First-principles data

Crystal & Space group & Functional & Result & measured \\
\hline
anatase-type ZrO2 & I41/amd & r2SCAN & weighted surface energy of the Wulff shape 1.02 J/m2; fraction of the Wulff shape covered by the predominant {hkl} family 84 %; equilibrium morphology flatness 1; elongation of the equilibrium crystal shape 1.28; equilibrium morphology sphericity 0.87; formation energy ΔEf for a 5 nm crystallite -3.568 eV atom⁻¹ & ZrO2 (monoclinic, P21/c): mean surface energy 2.9 J/m² (surface enthalpy, hydrated surface, averaged over facets, calorimetry on nanoparticles) \\
CsRbCa2HfNb2O10 & P21 & r2SCAN & weighted surface energy of the Wulff shape 0.20 J/m2; fraction of the Wulff shape covered by the predominant {hkl} family 85 %; elongation of the equilibrium crystal shape 1.12 & - \\
SrNbO3 & P21/c & r2SCAN & weighted surface energy of the Wulff shape 0.67 J/m2; fraction of the Wulff shape covered by the predominant {hkl} family 33 %; equilibrium morphology flatness 1.12; elongation of the equilibrium crystal shape 1.87; equilibrium morphology sphericity 0.85; formation energy ΔEf for a 5 nm crystallite -2.857 eV atom⁻¹ & - \\
AcPd2 & Cmcm & r2SCAN & weighted surface energy of the Wulff shape 0.97 J/m2; fraction of the Wulff shape covered by the predominant {hkl} family 35 %; equilibrium morphology flatness 1.14; elongation of the equilibrium crystal shape 1.07; equilibrium morphology sphericity 0.94; formation energy ΔEf for a 5 nm crystallite -0.631 eV atom⁻¹ & - \\
AcBO3 & P21/m & r2SCAN & weighted surface energy of the Wulff shape 0.68 J/m2; fraction of the Wulff shape covered by the predominant {hkl} family 57 %; equilibrium morphology flatness 1.36; elongation of the equilibrium crystal shape 1.09; equilibrium morphology sphericity 0.81; formation energy ΔEf for a 5 nm crystallite -3.262 eV atom⁻¹ & - \\
Sr3GaN3 & P63/m & r2SCAN & weighted surface energy of the Wulff shape 0.81 J/m2; equilibrium morphology flatness 1.41; elongation of the equilibrium crystal shape 1; equilibrium morphology sphericity 0.92; formation energy ΔEf for a 5 nm crystallite -0.677 eV atom⁻¹ & - \\